First-principles data

1. CaIr2B2 in Fddd: r²SCAN unit-cell volume (40 atoms) 586.0 Å³, volume per atom 14.65 Å³
2. TaNb5Mo6Al4 in C2: GGA-PBE unit cell volume (32 atoms) 524.3 Å³
3. ScMn2P2 in I4/mmm: GGA-PBEsol volume of the conventional unit cell 129.4 Å³, number of formula units Z 2
4. GaAl4BN6 in P3m1: GGA-PBEsol volume of the conventional unit cell (Z = 1) 118.9 Å³
5. NaInHfF6 in P312: r²SCAN unit cell volume (9 atoms) 162.5 Å³
6. CaEu2As4 in Fdd2: r²SCAN+rVV10 unit-cell volume 1410 Å³, number of atoms in the cell 56, volume per atom 25.18 Å³
7. LiRaF3 in Pm-3m: r²SCAN conventional cell volume 67.65 Å³, number of formula units Z 1, volume per atom 13.53 Å³
8. ZrSnGeSiO8 in Pm: GGA-PBEsol cell volume 126.4 Å³, number of atoms in the cell 12
9. Li5TaO5 in C2/m: GGA-PBE volume of the unit cell (Z = 2) 218.9 Å³
10. TiVGe in P4/nmm: HSE unit-cell volume (6 atoms) 88.60 Å³, volume per atom 14.77 Å³
11. Mg2Ge2NSb3 in C2: PET-MAD-S 1.6 (machine-learned potential) cell volume (16 atoms) 394.1 Å³, volume per atom 24.63 Å³
12. YZr3N4 in P63/mmc: r²SCAN unit cell volume (Z = 2) 201.4 Å³
13. HfTiSiGe in Pm: GGA-PBE unit cell volume (8 atoms) 134.0 Å³
14. Mo2Cr2C3 in C2/m: GGA-PBEsol unit cell volume 144.1 Å³, number of atoms in the cell 14, volume per atom 10.29 Å³
15. K2CoI3Br in P21: r²SCAN+U unit cell volume 642.7 Å³, number of atoms in the cell 14, volume per atom 45.91 Å³
16. Fe6NiPtN2 in Fm-3m: r²SCAN unit cell volume (40 atoms) 444.7 Å³, volume per atom 11.12 Å³
17. WMoPAs3 in Cm: HSE unit cell volume 192.0 Å³, number of atoms in the cell 12, volume per atom 16.00 Å³
18. Zr3Mg in Pm-3m: GGA-PBE volume of the unit cell 89.68 Å³, number of formula units Z 1, volume per atom 22.42 Å³
19. Cs3Rh2Cl9 in P63/mmc: r²SCAN+rVV10 unit cell volume 779.8 Å³, number of formula units Z 2
20. MgTiCuPt in F-43m: MACE-MPA-0 (machine-learned potential) unit cell volume (Z = 4) 246.0 Å³
21. NaVN2 in I-42d: GGA-PBE volume of the unit cell (16 atoms) 221.4 Å³
22. ZrSnSi2CGe3 in Cm: GGA-PBEsol cell volume V (16 atoms) 315.6 Å³
23. MgO in Pm-3n: MACE-MPA-0 (machine-learned potential) unit cell volume (12 atoms) 178.6 Å³
24. PtCoSi2 in P4/mmm: GGA-PBEsol unit cell volume 49.02 Å³, number of atoms in the cell 4